Calculated properties

cadmium–aluminum phosphide (110) interface by r2SCAN with HSE06 band edges (remark: this method failed a lab check: a barrier's change between two contacts on one III–V crystal; this method failed a lab check: a barrier's change between two nitrides or other such compounds on Si or Ge) → Schottky barrier Φn 0.84 eV, Schottky barrier Φp 1.42 eV